Computed values

r²SCAN predicts that Y3Ag2Ge4 (space group C2/m) has an electric field gradient Vzz at Ag of 10.9 ×10²¹ V/m² and an EFG asymmetry parameter η at the Ag site of 0.03.
r2SCAN+U predicts that CaCu3Ga2Ta2O12 (space group Pn-3) has a magnetic moment of 0.00 Bohr magnetons per atom.
r2SCAN+rVV10 gives Cs2BrClF12 (space group R-3) (remark: doubtful) an electron effective mass of 6.35 m_0.
r2SCAN+rVV10 with HSE06 band edges gives a native selenium interstitial in Sr4SeS3 (space group C2/m) (in the growth that favours it most) a defect formation energy ΔHD,q (q = +2, EF = EV) of 1.22 eV and a defect formation energy ΔHD,q (q = -1, EF = EV) of 5.54 eV.
r2SCAN with HSE06 band edges gives N on S's site in Ca2SiS4 (space group Pnma) (site 4c at 0.05 0.25 0.72, in the growth that favours it most) a defect formation energy ΔHD,q (q = +2, EF = EV) of 2.52 eV, a defect formation energy ΔHD,q (q = +1, EF = EV) of 2.86 eV, a defect formation energy ΔHD,q (q = 0, EF = EV) of 3.27 eV and a defect formation energy ΔHD,q (q = -1, EF = EV) of 4.36 eV.
PBEsol predicts that PbSnS2(10-10) (space group P-3m1) (11.9 Å film) has an E_vac − E_CBM of 4.00 eV.
r²SCAN gives Mg2TiRh3 (space group P4/mmm) a compression modulus of 150 GPa.
r²SCAN gives LaPdBi (space group F-43m) an E_f of -1.10 eV per atom.